At the DFT-r2SCAN level, Sr2YAgTe4 in #10 shows an average distance from the Te site to its 6 nearest neighbors of 3.220 Å.